Computed values

AuAgKFrTe2 in P3m1, #156, superlattice, 1/1 stacking by r²SCAN → formation energy from the elements -0.76 eV atom⁻¹
AlCa2Si3 in Imm2, #44 by r²SCAN → L* 69, CIELAB a* 5, colour coordinate b* 1, chroma (C*ab) 6